Calculated properties

Q: What does r2SCAN+U give for Mg₂TaVO₆ (R3)?
A: The √⟨u_c²⟩ of O at 298 K is 0.076 Å and the rms displacement of O perpendicular to c at 298 K is 0.072 Å.